yttrium silver antimonide YAg₅Sb (space group P4/mmm, #123) / DFT-r2SCAN / cell volume V: 152.9 Å³ / number of atoms in the cell: 7
LaB₂O₄Br (space group P1̄, #2) / PBEsol+D3 / unit cell volume (Z = 2): 216.3 Å³ / volume per atom: 13.52 Å³
SnCs₂AsH (space group P2₁/m, #11) / r²SCAN+rVV10 / cell volume V (10 atoms): 341.4 Å³
PdNiSi2 (space group Pmc21) / DFT-PBEsol / unit cell volume: 105.4 Å³ / number of atoms in the cell: 8
Y-Pd-Cd compound Y₃PdCd₂ (space group P4/mmm, #123) / DFT-PBEsol / unit-cell volume: 140.7 Å³ / number of atoms in the cell: 6
silver gallium aluminum sulfide Ag₂GaAlS₄ (space group I4̄, #82) / DFT-PBEsol / unit-cell volume: 332.7 Å³ / number of formula units Z: 2 / volume per atom: 20.80 Å³
Tl12GeO4(TeO3)4 (space group I-43m) / DFT-HSE06 / conventional cell volume: 1474 Å³ / number of formula units Z: 2
K2InLiTeSe (space group I212121) / DFT-r2SCAN / unit-cell volume: 767.6 Å³ / number of atoms in the cell: 24
MgCr₃S₆O₂₄ (space group R3, #146) / r²SCAN+U / unit cell volume (hexagonal axes, 102 atoms): 1276 Å³
Al₄GeSb₂Se (space group I4̄2m, #121) / DFT-r2SCAN / unit-cell volume (16 atoms): 425.2 Å³
hafnium titanium indium carbide HfTiInC (space group P6₃mc, #186) / DFT-r2SCAN / cell volume V (8 atoms): 130.6 Å³
TiHSeBr (space group R3m, #160) / r²SCAN+rVV10 / conventional cell volume (hexagonal axes, 12 atoms): 201.8 Å³